When amorphous Ge43Si17Se40 is calculated with r2SCAN with HSE06's shift (remark: a learned potential made the glass; this method failed a lab check: Tauc gap, between like materials), the computed Tauc gap is 0.829 eV.

We ran r2SCAN meta-GGA on Nb4RhTa4 (space group #139) and found that its permittivity at 633 nm (ε1) is -10 and its permittivity at 633 nm (ε2) is 26.

When CaO6Pd3Sr2 (space group #69) is calculated with HSE06 hybrid DFT, the computed least direct gap is 2.96 eV.

We ran DD-RSH-CAM on C2H6Mg (space group #14) (using the C2H6Zn cell parameters) and found that its computed band gap is 5.21 eV.

When BeMgP4Si2 (space group #82) (compare: mixture) is calculated with DFT (PBEsol), the volume in PBEsol is 18.57 Å³ per atom and the formation energy in PBEsol is -0.350 eV per atom.

When AsGaGeSe (space group #156) is calculated with r2SCAN+rVV10 and r2SCAN, the hole Frohlich coupling is 0.254, the hole polaron binding is 7.6 meV and the mean longitudinal polar phonon is 30 meV.

When Mg7Au2In (space group I4/mmm) is calculated with r2SCAN meta-GGA, the bulk modulus is 55 GPa.

We ran r2SCAN meta-GGA on CsS2Sc (space group #194) (-4.5% [1-100] uniaxial strain) and found that its lowest optical phonon at the zone centre (negative if imaginary) is 47.63 cm⁻¹.